HSE06 predicts that Mg3Sc4Hf (110) (P4/mmm) (6.8 Å film) (remark: doubtful: it includes the strain energy of another functional's geometry) has a surface energy γ of 1.22 J m⁻².

r2SCAN+rVV10 predicts that Ag3TaTe4 (P-43m) (at 300 K) has a median mean free path (MFP) of heat-conducting phonons of 88 nm, a median vg (heat carriers) of 1.1 km s⁻¹ and a median phonon lifetime (heat-carrying modes) of 66 ps.

r²SCAN predicts that Li3Sr2NbN4 (Pnnm) has a centre of the most intense infrared absorption band of 604 1/cm, an intensity of the strongest IR band of 1688 km/mol, an infrared intensity sum of 8667 km/mol and a maximum polar-mode LO frequency ωLO of 801 1/cm.

r²SCAN predicts that AgMgPt2O6 (Cmmm) (at 600 K) has a cutoff frequency for 50% of the phonon heat transport in 100 nm grains of 103 1/cm and a cutoff frequency for 90% of the phonon heat transport in 100 nm grains of 334 1/cm.

r2SCAN+U predicts that Mn5Si2O10 (P21/c) has a net magnetic moment μ of 0.00 Bohr magnetons per atom.

TASK gives BAl3P3As (Pmm2) a mh* (harmonic average over directions) of 0.347 m_0.

rev-vdW-DF2 predicts that Hf3S4Se2 (P31m) has a mh* (harmonic average over directions) of 0.328 m_0.

r2SCAN+rVV10 predicts that melt-quenched amorphous Sb56Te28Se16 (remark: a learned potential made the glass) has a density (d) of 5.890 g/cm^3, a Young modulus of 24.443 GPa, an average coordination number of 2.760, a mean bond length ⟨d⟩ of 2.845 Å and a formation energy E_f of -0.005 eV atom⁻¹.

r2SCAN + SOC predicts that hole carriers in CuCoSnS4 (Imma) (remark: The undoped crystal's own electrons and holes change the coefficient by 10 μV/K or more up to 10¹⁹ per cm³ at 600 K and up to 10²⁰ at 900 K, and the second set's often at heavier doping and lower temperature too. Those values, of which some even have their sign reversed, hang on the gap, and on giving electrons and holes the same relaxation time. r2SCAN usually makes a gap too narrow) has a peak relaxation-time-normalized power factor at 300 K of 18 ×10¹⁰ W/(m K² s), a peak relaxation-time-normalized power factor at 600 K of 45 ×10¹⁰ W/(m K² s) and a peak relaxation-time-normalized power factor at 900 K of 59 ×10¹⁰ W/(m K² s).

GGA-PBEsol gives Y2PdTe (R3m) a single-crystal elastic constant C13 of 57.47 GPa, a single-crystal elastic constant C33 of 115.7 GPa, a single-crystal elastic constant C44 of 44.26 GPa, an orientationally averaged unscreened plasma frequency of 2.206 eV, a Drude ħω_p (ab-plane component) of 2.235 eV and a c-axis Drude plasma frequency of 2.147 eV.

r2SCAN+rVV10 shifted to the HSE06 gap predicts that Na3Sm2SbTe6 (C2/m) (remark: 4f levels left out) has a calculated absorption onset energy minus bandgap of 0.15 eV, a direct absorption onset at α = 10 μm⁻¹ of 2.42 eV, a direct optical absorption coefficient α at λ = 589 nm of 0.00 per μm and a photovoltaic efficiency limit of a 0.5 μm film from direct optical transitions of 14.2 %.

r²SCAN predicts that Pu2Pt2In (P4/mbm) has an elastic constant C11 of 137 GPa, an elastic constant C12 of 81.9 GPa, an elastic constant C13 of 83.7 GPa, an elastic constant C33 of 132 GPa, an elastic constant C44 of 45.4 GPa and an elastic constant C66 of 42.6 GPa.

evGW@r2SCAN predicts that C3H12AlN (R3m) has a calculated lowest direct band-gap energy E_dir of 10.07 eV.

HSE06 gives a defect pair of a vanadium substitutional on Si and the Si vacancy in 4H-carborundum (remark: V_Si–v_Si(-4) may not be converged; V_Si–v_Si can rearrange into a lower defect; v_Si can rearrange into a lower defect) a pair binding energy for V_Si[-1] + Vac_Si[-3] ⇌ (V_Si-Vac_Si)[-4] (isolated defects minus complex) of -0.18 eV.

r²SCAN gives LaPt2Sn (P63/mmc) an ε″ (interband, 0.5 eV) of 59, an ε″ (interband, 0.75 eV) of 27, an ε″ (interband, 1 eV) of 19, an ε″ (interband, 1.25 eV) of 12, an ε″ (interband, 1.5 eV) of 9.5 and an ε″ (interband, 2 eV) of 8.1.

r²SCAN gives CaIr2P2 (P3221) an in-plane electron effective mass m*ab of 1.2 m_0 and a me* along c of 0.82 m_0.